With r2SCAN+rVV10, we obtain for monoclinic CuSnGeTe3 (space group P2_1/m) a states at Fermi level with spin-orbit coupling of 0.47 per eV per atom.
With r²SCAN, we obtain for SrIr2 (space group Fd-3m) a states at Fermi level with spin-orbit coupling of 0.91 per eV per atom.
Calculations on Pd12AuIn3 (space group P4/mmm) with r²SCAN yield a states at Fermi level with spin-orbit coupling of 0.67 per eV per atom.
With r2SCAN+rVV10, we obtain for La6Sb2TeS3 (space group C2/m) a states at Fermi level with spin-orbit coupling of 0.42 per eV per atom.